First-principles data

MgCdSn8Te10 in P4/m by DFT-PBEsol => mixing energy relative to CdSn4Te5 and MgSn4Te5 in the I4/m structure 0.486 meV per atom